Computed values

RuCoAl2 (space group P4/mmm, no. 123) was studied in MACE-MPA-0 (machine-learned potential), where its unit cell volume (4 atoms) equals 50.65 Å³ and its volume per atom equals 12.66 Å³.